First-principles data

chromium niobium oxide (Cr<sub>2</sub>Nb<sub>5</sub>O<sub>4</sub>) in No. 139, double counting: following, bands: r2scan, kelvin: 600 | r2SCAN+DMFT at 600 K, paramagnetic | charge gap of the paramagnetic DMFT solution 0.0 eV | DMFT mass enhancement 1.17 | Sommerfeld constant per formula unit calculated within DMFT 15.7 mJ/(mol K²) | DMFT local moment m<sub>loc</sub> on long timescales 0.16 μB | instantaneous on-site magnetic moment m<sub>inst</sub> (DMFT) 1.77 μB
HgCdTe<sub>2</sub>(001) [P-4m2] [zincblende (100)]/AgInO<sub>2</sub>(01-12) [R-3m] heterostructure | r2SCAN+rVV10 with HSE06 band edges | VBM of HgCdTe<sub>2</sub> relative to AgInO<sub>2</sub> 1.05 eV | CBM of HgCdTe<sub>2</sub> relative to AgInO<sub>2</sub> -0.131 eV
Ho-Fe-Bi compound Ho<sub>6</sub>FeBi<sub>2</sub> in No. 189 | r2SCAN+rVV10 | Ho 5d PDOS per atom integrated over occupied states 2.1 | mean energy of the filled holmium 5d states measured from the Fermi level -1.65 eV | Fe 3d PDOS per atom integrated over occupied states 6.7 | mean energy of the filled iron 3d states measured from the Fermi level -2.53 eV | Bi 6s PDOS per atom integrated over occupied states 1.6 | mean energy of the filled bismuth 6s states measured from the Fermi level -11.37 eV
amorphous Ti82La18 oxide | r2SCAN with HSE06's shift (remark: a learned potential made the glass) | calculated optical band gap (Tauc) 4.150 eV | n (λ = 633 nm) 2.332
Sr2Pt4AlGe3 in P-4m2 | r²SCAN | interband contribution to ε<sub>2</sub> at 0.5 eV 85 | interband contribution to ε<sub>2</sub> at 0.75 eV 56 | interband contribution to ε<sub>2</sub> at 1 eV 32 | interband contribution to ε<sub>2</sub> at 1.25 eV 21 | interband contribution to ε<sub>2</sub> at 1.5 eV 17 | interband contribution to ε<sub>2</sub> at 2 eV 11
rubidium silver plutonium chloride (RbAgPuCl<sub>5</sub>) in No. 15 | r2SCAN+rVV10 shifted to the HSE06 gap | optical absorption edge at 1 μm⁻¹ (direct transitions only) 3.54 eV | calculated excess of the optical onset over the energy gap 0.04 eV | optical absorption edge at 10 μm⁻¹ (direct transitions only) 5.90 eV | α<sub>dir</sub>(589 nm) 0.00 per μm | limiting efficiency of a 0.5-micrometre-thick solar cell based on the direct absorption spectrum 0.8 %
C13H13BrO4S in P-1 | r2SCAN+rVV10 | energy separation ΔE to the next valence band 0.18 eV
cobalt iron aluminum oxide (CoFeAlO<sub>4</sub>) in No. 91 | r2SCAN+U | EFG V<sub>zz</sub> (Co) 0.89 ×10²¹ V/m² | asymmetry parameter of the electric field gradient at Co 0.85 | magnitude of the Co quadrupole coupling constant 9.05 MHz | highest NQR transition frequency for Co 1.79 MHz | EFG V<sub>zz</sub> (Fe) -3.52 ×10²¹ V/m² | asymmetry parameter of the electric field gradient at Fe 0.21
strontium gallium tin silicide (Sr<sub>3</sub>Ga<sub>2</sub>SnSi) in No. 44 | r²SCAN | Sn 5p PDOS per atom integrated over occupied states 3.6 | mean energy of the filled tin 5p states measured from the Fermi level -2.01 eV | Si 3p PDOS per atom integrated over occupied states 3.6 | mean energy of the filled silicon 3p states measured from the Fermi level -2.06 eV
Imm2 Cu2GeTe3(010) on Im-3m Ta(100) | r2SCAN+rVV10 | W<sub>sep</sub> 3.04 J/m^2 | minimum distance across the interface d<sub>min</sub> 2.57 Å | contact potential difference Φ(Cu<sub>2</sub>GeTe<sub>3</sub>) − Φ(Ta) 0.65 eV
CsFH<sub>2</sub>Sr in No. 123, at 0.5 GPa | PET-MAD-S 1.6 (machine-learned potential) | volume 21.9 A^3/atom
TiRu on Si(111) | r²SCAN | interfacial energy 0.79 J/m^2
AsP<sub>2</sub>S<sub>3</sub>Sc<sub>6</sub> in No. 12 | r²SCAN | average DOS within approximately ±0.4 eV of the Fermi level 0.383 states/eV per atom | maximum phonon frequency at Γ (simulation cell) 348.5 cm^-1 | alloy formation enthalpy from the R-3m parent compounds Sc<sub>2</sub>AsS and Sc<sub>2</sub>PS 1.483 meV per atom
La-Au-Al compound LaAu<sub>2</sub>Al<sub>4</sub> in No. 62 | r²SCAN | mean Bader atomic volume of lanthanum 21.4 Å3 | mean Bader atomic volume of gold 34.4 Å3 | mean Bader atomic volume of aluminum 10.8 Å3
barium strontium antimonide (BaSr<sub>2</sub>Sb<sub>2</sub>) in No. 164 | r2SCAN+rVV10 | energy separation ΔE to the next valence band 0.36 eV
amorphous Ag<sub>5</sub>As<sub>37</sub>S<sub>58</sub> (at.%) | r2SCAN+rVV10 (remark: a learned potential made the glass) | average Ag Born effective charge Z* 0.98 e | average As Born effective charge Z* 2.00 e | average S Born effective charge Z* -1.36 e
In-Al compound In<sub>5</sub>Al in No. 140 | r²SCAN | E<sub>form</sub> 0.06 eV per atom
Zr-Ti-Ta compound ZrTi<sub>2</sub>Ta in No. 123 | r²SCAN | largest sphere-integrated spin magnetisation 1.14 μB
Hf-Os-Al compound Hf<sub>4</sub>Os<sub>5</sub>Al in No. 123 | the RPA on formation and cohesion (on r2SCAN's orbitals) | E<sub>coh</sub> (RPA) 7.85 eV per atom | ACFDT-RPA formation energy -0.645 eV per atom
La<sub>2</sub>STe<sub>2</sub> in No. 166 | HSE06+D3(BJ) | lowest q = 0 optical phonon frequency ν<sub>opt</sub> (minus sign if imaginary) 47.80 cm^-1
AgCu2TaS4 in P-42m, at 600 K | r²SCAN | percentage ratio of third-order to harmonic forces under classical thermal sampling 27 | 100 × τ<sub>4ph</sub>⁻¹/τ<sub>total</sub>⁻¹ for heat-carrying modes 30 | percent of lattice heat conduction due to interband phonon tunneling 8
Mn4Ni5 in I4/mmm | MACE-MPA-0 (machine-learned potential) (remark: not the ground state) | lowest q = 0 optical phonon frequency ν<sub>opt</sub> (minus sign if imaginary) 140.9 cm^-1
trimeric sulfur trioxide in No. 160 | r²SCAN | bulk modulus 5 GPa
Ca-Pd-In compound Ca<sub>6</sub>PdIn<sub>3</sub> in No. 11 | r²SCAN | bare plasma frequency ω<sub>pl</sub> 1.56 eV | Fermi-surface rms average of v<sub>F</sub> 2.45 ×10⁵ m/s | ρ·λ 54.4 ×10⁻¹⁶ Ω m² | min. plasma freq. 1.11 eV | Drude plasma energy (maximum over directions) 2.07 eV | product of bulk resistivity and mean free path (ρ<sub>0λ</sub>) along the optimal axis 33.6 ×10⁻¹⁶ Ω m²